First-principles data

hexagonal Mg2Ti2AlB10 (P6/mmm, No. 191) was studied in r²SCAN, where its ρ_calc equals 3.48 g/cm³, its decomposition energy ΔEd (compound minus competing phases) equals 3 meV atom⁻¹, its cohesive energy equals 5.77 eV/atom and its DOS at the Fermi level equals 0.10 per eV per atom.
Ni5Zn7 (Pmmm) was studied in r²SCAN, where its ρ_calc equals 8.72 g/cm³, its decomposition energy ΔEd (compound minus competing phases) equals 33 meV atom⁻¹, its cohesive energy equals 3.00 eV/atom and its DOS at the Fermi level equals 0.49 per eV per atom.